DFT results

formula	space group	case	functional	remark	result
RbSm₂CuS₄	#63	-	DFT-HSE06	-	crystal density 4.86 g/cm^3; energy above the convex hull of competing phases -27 meV atom⁻¹
Mg2B24C	P-4n2	-	DFT-r2SCAN	-	axial thermal expansivity (1/a)(da/dT) at 300 K 3.5 ppm/°C; linear thermal expansion coefficient α_b at 300 K 3.5 ppm/°C; c-axis CTE at 300 K 5.2 ppm/°C
AgV₂(PO₄)(P₂O₇)	#15	-	r2SCAN+U	-	absolute difference between majority- and minority-spin VBM energies 1.04 eV; absolute difference between majority- and minority-spin CBM energies 1.23 eV
Tl2CeDySe4	P2/m	-	DFT-HSE06	4f levels left out	calculated minimum vertical gap between the valence and conduction bands 1.99 eV
HgGeSe	Pmn21	-	HSE06 + SOC	-	relaxation-time-normalized electrical conductivity of the undoped crystal parallel to the a axis at 300 K 0.00085 ×10¹⁸ per Ω m s; relaxation-time-normalized electrical conductivity of the undoped crystal parallel to the a axis at 600 K 0.17 ×10¹⁸ per Ω m s; relaxation-time-normalized electrical conductivity of the undoped crystal parallel to the a axis at 900 K 1.2 ×10¹⁸ per Ω m s; undoped electrical conductivity over relaxation time along the b axis at 300 K 0.00076 ×10¹⁸ per Ω m s; undoped electrical conductivity over relaxation time along the b axis at 600 K 0.15 ×10¹⁸ per Ω m s; undoped electrical conductivity over relaxation time along the b axis at 900 K 1.1 ×10¹⁸ per Ω m s
GdPdSn	#189	-	DFT (LDA)	-	net spin moment 2.40 Bohr magnetons per atom
Mg₅Te₄Se	#156	selenium monovacancy (V_{Se}), on the 1b lattice site, (x, y, z) = (1/3, 2/3, 0.02)	r2SCAN+rVV10 with HSE06 band edges	-	(0/+2) charge transition level above the VBM 1.53 eV; (0/+2) charge transition level below the CBM 1.18 eV
AgPSe	Pnma	-	DFT-r2SCAN	has imaginary modes	most negative phonon frequency -55 cm^-1
Mg₂GeS₄	#227	-	rSCAN	-	V/N 19.4 Å^3/atom
MgCdGe2O4	Pmm2	-	DFT-r2SCAN	-	V/N 14.7 Å^3/atom
YFe₄Si₂	#58	treated as non-magnetic	DFT-r2SCAN	-	E_form -0.10 eV/atom
Ag5PO4	Pmn21	-	r2SCAN+rVV10	-	calculated band gap 0.00 eV